First-principles data

crystal; symmetry; functional; result
KPtTeO6; P312; r2SCAN; "magnetisation 0.082 T; spin polarisation at Fermi level -99 %"
K2PuBr4Cl2; C2/m; r²SCAN+rVV10; magnetisation 0.16 T
ZnSnVF6; P-31c; r²SCAN+U; magnetisation 0.27 T
Fe1 Mn3 Si4 Y2; P-4m2; r2SCAN; "magnetisation 0.36 T; spin polarisation at Fermi level 28 %"
Cu1 Fr2 O2; I4/mmm; r²SCAN+rVV10; "magnetisation 0.088 T; spin polarisation at Fermi level -100 %"
La1 Ni1 O4 Sr1; Cmcm; r²SCAN+U; "magnetisation 0.13 T; spin polarisation at Fermi level 100 %"
Am1 F8 Fr2; I4/mmm; r2SCAN; magnetisation 0.12 T
Ba2 Cr2 Cu1 F14; C2/c; r²SCAN+U; magnetisation 0.13 T
Co1 F6 Li2 Zn1; R3; r²SCAN+U; magnetisation 0.34 T
Cs1 Np1 Te2; P63/mmc; r²SCAN+rVV10; magnetisation 0.28 T
As2 Ce1 Cu1; P4/nmm; r2SCAN; "magnetisation 0.11 T; spin polarisation at Fermi level 78 %"